compound & space group & method & 11 component of the elastic stiffness tensor in Voigt notation [GPa] & 12 component of the elastic stiffness tensor in Voigt notation [GPa] & 13 component of the elastic stiffness tensor in Voigt notation [GPa] & 22 component of the elastic stiffness tensor in Voigt notation [GPa] & 23 component of the elastic stiffness tensor in Voigt notation [GPa] & 33 component of the elastic stiffness tensor in Voigt notation [GPa] \\
\hline
MgCuZn$_{11}$ & C2/m & DFT (r2SCAN) & 92.7 & 78.7 & 78.2 & 116 & 84.9 & 117 \\